crystal, symmetry, system, theory, remark, result
Fr2YInI6, Fm-3m, -, r2SCAN+rVV10, -, field gradient Vzz (Fr) 0.00 ×10²¹ V/m²; field gradient Vzz (Y) 0.00 ×10²¹ V/m²; field gradient Vzz (In) 0.00 ×10²¹ V/m²; field gradient Vzz (I) 17.4 ×10²¹ V/m²; field gradient's asymmetry (I) 0.00; quadrupole coupling size (I) 289 MHz
(001)-oriented Al2GeTe surface, I-42d, "top layer a half-occupied layer of Al, then GeTe", r2SCAN+rVV10, -, surface energy 1.02 J/m2
CuScTe2, C2/m, at 300 K, r2SCAN+rVV10, -, frequency below which heat is carried in 100 nm grains (50%) 45 cm-1; frequency below which heat is carried in 100 nm grains (90%) 185 cm-1
C12H24Br2CaN6O7, C2, -, r2SCAN and r2SCAN+rVV10, -, electronic permittivity 2.59; refractive index 1.61; birefringence 0.113; reflectance below the gap 0.055; electronic polarisability 42.5 Å³ per formula unit; highest polar longitudinal frequency 3683 cm-1
(110)-oriented Ti8Zn surface, I4/mmm, 12.2 Å film, GGA-PBEsol, -, surface energy 2.08 J/m2
RuAl3, P63/mmc, +2% biaxial strain in the (11-20) plane, MACE-MPA-0 (machine-learned potential), -, volume 15.7 Å³/atom
wurtz-stannite Li2CdGeO4, -, holes in the valence band, r2SCAN + SOC, -, Seebeck coefficient at 300 K (doping 1e+18 per cm³) 740 μV/K; Seebeck coefficient at 300 K (doping 1e+19 per cm³) 542 μV/K; Seebeck coefficient at 300 K (doping 1e+20 per cm³) 346 μV/K; Seebeck coefficient at 300 K (doping 1e+21 per cm³) 169 μV/K
ZrCoSn, P-62m, -, r²SCAN, -, percent change of axes for 1 percent of volume (a) 0.30; percent change of axes for 1 percent of volume (c) 0.41
MgMnIr2, P4/mmm, -, r²SCAN, -, states at the Fermi level 0.60 per eV per atom
Cu(NH3)2Br, C2/c, -, r2SCAN+rVV10, -, field gradient Vzz (Cu) -12.7 ×10²¹ V/m²; field gradient's asymmetry (Cu) 0.23; quadrupole coupling size (Cu) 67.5 MHz; highest NQR line (Cu) 34.0 MHz; field gradient Vzz (N) -4.34 ×10²¹ V/m²; field gradient's asymmetry (N) 0.11
(11-21)-oriented EuZn5 surface, P6/mmm, -, r²SCAN, "on (11−21), next to Eu and Zn", energy of NH3's fragments side by side in r2SCAN -0.88 eV
CsTi2Cl7, P2/c, -, r2SCAN+U+rVV10, -, "rms displacement at 298 K (Cs, a) 0.154 Å; rms displacement at 298 K (Cs, b) 0.153 Å; rms displacement at 298 K (Cs, c) 0.165 Å; rms displacement at 298 K (Ti, a) 0.126 Å; rms displacement at 298 K (Ti, b) 0.105 Å; rms displacement at 298 K (Ti, c) 0.108 Å"